DFT results

formula & symmetry & method & real permittivity ε′ at 633 nm & imaginary part of the dielectric constant at a wavelength of 633 nm \\
\hline
ordered Ba0.5Sr0.5Pt & Amm2 & r2SCAN & 4.4 & 13 \\